formula, symmetry, case, theory, remark, result, experiment
KAsHf2O6, Amm2, at 6 GPa, PET-OMAD-S (machine-learned potential), -, V/N 13.2 Å³/atom, -
Fr2NaAcBr6, Fm-3m, -, r2SCAN+rVV10, -, occupation n_6d per Ac atom 1.7; occupation n_5f per Ac atom 0.5; mean energy of the filled actinium 5f states measured from the valence band edge -0.63 eV; occupation n_4p per Br atom 5.5; mean energy of the filled bromine 4p states measured from the valence band edge -0.86 eV, -
Zr2Fe15Al2, R-3m, -, DFT (r2SCAN), -, Zr 4d projected DOS at the Fermi level (states/eV per Zr atom) 0.53; Fe 3d projected DOS at the Fermi level (states/eV per Fe atom) 0.59; Al 3p projected DOS at the Fermi level (states/eV per Al atom) 0.30, -
PdS2 on MoSe2, -, -, r2SCAN+rVV10, -, interlayer binding energy 16.58 meV/Å^2; interlayer distance 3.285 angstrom; interface dipole -0.029 eV, -
TiTaCd2, P4/mmm, -, DFT (PBEsol), -, V/N 18.0 Å³/atom, -
Li5Te4F, I-4, -, r2SCAN+rVV10, -, V/N 21.4 Å³/atom, -
AcPdGa, P-6m2, -, DFT (r2SCAN), -, interband contribution to ε2 at 3 eV 6.3; interband contribution to ε2 at 5 eV 5.0, -
TaPt2Al, P4/mmm, -, DFT (r2SCAN), -, minimum optical phonon frequency ω_min at the Γ point (imaginary modes negative) 84.09 cm⁻¹, -
Nb4AlGeC2, P-6m2, -, PET-OMat-S (machine-learned potential), without LO-TO splitting, top zone-centre optical mode 623 cm⁻¹, -
YSc4Pd5, P4/mmm, -, DFT (r2SCAN), -, unscreened free-carrier plasma energy ħω_p 5.40 eV; smallest principal Drude plasma energy ħω_p 3.35 eV; energy of the lowest-lying plasmon 10.72 eV; Q_LSP (−ε′/ε″) at 633 nm 0.89; total solar absorptance of an opaque surface 37 %; daylight transmission at 10 nm thickness 56 %, -
SrAu2In6, P4/mmm, -, DFT (r2SCAN), -, width of the hyperbolic frequency range 0.00 eV; average interband contribution to Im(ε) in the 800–2500 nm range 69, -
KSc(CO3)2, R-3, -, DFT (r2SCAN), -, highest principal lattice thermal conductivity (LTC) at 300 K from an r2SCAN phonon BTE calculation 2.48 W/(m K), -
Sc2MoO6 (100), P42/mnm, "O-terminated, with 2 O beneath, from the bulk band edges", DFT (r2SCAN), -, VBM depth below vacuum 7.72 eV, -
Ba2ZnP2, Ibam, temperature: 600 K, r2SCAN+rVV10, -, κ_lat 1.1 W/(m K); lattice contribution to thermal conductivity in the isotopically pure limit 1.1 W/(m K); phonon thermal conductivity for a grain size of 100 nm 0.90 W/(m K); lattice heat diffusivity 0.77 mm²/s; CV 1.45 MJ/(m³ K); heat-capacity-weighted phonon–phonon linewidth in per cent of frequency 5.8, -
Al3NP2, P63mc, P = 2.5 GPa, DFT (PBEsol), -, minimum optical phonon frequency ω_min at the Γ point (imaginary modes negative) 53.54 cm⁻¹, -
barium fluorapatite (Ba5(PO4)3F), -, -, DFT (r2SCAN), -, elastic shear modulus 30.4 GPa; Young's modulus 79.7 GPa; Poisson ratio (ν) 0.31; ρ_calc 4.72 g cm⁻³; bulk modulus (K) 70.5 GPa; elastic anisotropy index Aᵁ 0.03, -
LaCeZn2As2O2, P4mm, -, DFT (r2SCAN), -, occupation n_5d per La atom 1.3; centre of gravity of the occupied La 5d states with respect to the Fermi energy -5.03 eV; occupation n_4f per La atom 0.2; centre of gravity of the occupied La 4f states with respect to the Fermi energy -4.07 eV; occupation n_5d per Ce atom 1.3; centre of gravity of the occupied Ce 5d states with respect to the Fermi energy -5.08 eV, -
Ti4SnPN2, P-6m2, "(11-20) surface, 7.8 Å film", rev-vdW-DF2, -, computed band gap 0.00 eV, -
Gd4Al4O11, Pm, -, DFT (r2SCAN), -, bulk modulus K 182 GPa, -
zinc-blende CdS, F-43m, -, r2SCAN+rVV10, -, elastic shear modulus 16 GPa; Young's modulus 44 GPa, "CdS (P63mc): shear modulus 15 GPa, Young's modulus 41 GPa (polycrystal, 298 K)"
NaZnInCl6, P-31c, -, r2SCAN+rVV10 shifted to the HSE06 gap, -, refractive index for 589 nm light polarised normal to the c axis 1.83; refractive index nc at 589 nm 1.80, -
LaRuAl, Pnma, -, DFT (r2SCAN), -, absorption cross section per unit volume of a small sphere in water from 400 to 700 nm 13 μm²/μm³; absorption cross section per unit volume of a small sphere in water from 700 to 1350 nm 3.9 μm²/μm³, -
Cs5LiAs2, P63/mmc, -, r2SCAN+rVV10, -, EFG tensor eigenvalue Vzz for Li -0.44 ×10²¹ V/m²; Li quadrupolar asymmetry parameter ηQ 0.00; Li quadrupolar coupling constant CQ (absolute value) 0.426 MHz; highest-frequency Li NQR line 0.213 MHz; EFG tensor eigenvalue Vzz for As -0.78 ×10²¹ V/m²; As quadrupolar asymmetry parameter ηQ 0.00, -
orthorhombic Bi2SiO5, Cmc21, temperature: 300 K, DFT (r2SCAN), -, "median vg (heat carriers, lowest-κ direction) 1.3 km s⁻¹; median phonon scattering time for heat-carrying modes in the direction of poorest heat conduction 7.0 ps", -
Hg2Zn2OF6, Fd-3m, -, DFT (r2SCAN), -, DOS effective mass md* of the conduction band 0.37 m₀; Nc at 300 K 5.6e+18 per cm³; energy difference between the first and second conduction bands 3.51 eV; valence-band hole effective mass 3.6 m₀; hole density-of-states effective mass 12 m₀; 300 K effective density of valence-band states NV 1e+21 per cm³, -
NaAgGa2Cl8, P-3, -, r2SCAN + spin-orbit coupling, -, hole-band spin splitting 0.00 meV; spin-splitting parameter α of the valence band 0.00 eV Å; conduction-band spin splitting 0.00 meV; CB spin-splitting coefficient α 0.00 eV Å, -
hexagonal MoN (10-10)/cubic SrTiO3 (100) junction, -, -, r2SCAN+rVV10, -, shortest interatomic distance across the interface 1.98 angstrom, -
B2 FeAl, -, -, vdW-DF3-opt2, -, C33 270 GPa; C44 144 GPa; C66 144 GPa, -
In4Sn3O12, P1, "Cl(O) center, 1a site (0.48, 0.63, 0.17), most favorable growth conditions for the defect", r2SCAN with HSE06 band edges, further charges may be stable, E_form at the VBM (q = 0) 1.77 eV, -
Ag2MgGeS4 (010), Pmn21, "Ag2S2-terminated, with GeS beneath", DFT (r2SCAN), -, isotropic surface stress f (tensile positive) 0.1 N/m, -
Cs3Rb2NaAs2, P3m1, -, r2SCAN+rVV10, -, me* 0.19 m₀, -
carbon nitride imide (C2HN3), -, temperature: 300 K, DFT (r2SCAN), -, phonon frequency below which 50% of the heat is carried 186 cm⁻¹, -